DFT results

compound	symmetry	theory	conduction band edge spin splitting (HSE06+G0W0 with SOC) [eV]	HSE06+G0W0 band gap with spin-orbit coupling [eV]	E(lowest empty d) − E_CBM (G₀W₀/HSE06 + SOC) [eV]
ε-FeO(OH)	Pmn21	spin-polarised G0W0 from HSE06 (with PBE+U's spin-orbit coupling added)	0.00	4.05	0.00